With DFT-r2SCAN, we obtain for Sc₄TaRh₅ (P4/mmm) a shear modulus μ of 45.2 GPa, a Young's modulus of 123 GPa, a transverse contraction ratio of 0.36, a density ρ of 8.82 g/cm^3, a hydrostatic bulk modulus of 149 GPa and a universal anisotropy index A^U of 1.1.

With DFT-r2SCAN, we obtain for the (100) surface of CuAlTeO6 (P42nm) (ending in 3 O over CuAlTe, pattern: 1 of 2 that end so, from the bulk band edges) an E_vac − E_CBM of 7.21 eV.

With DFT-r2SCAN, we obtain for Ba₅Ga₅Si (P6̄m2) a mean ε2 over 800–2500 nm (interband only, no Drude term) of 20.

With r2SCAN and HSE06, we obtain for SrRuTeO₆ (P312) (remark: signs depend on the cell's orientation) a piezo coefficient d14 of -1.3 pC/N and a piezo coefficient d22 of -1.3 pC/N.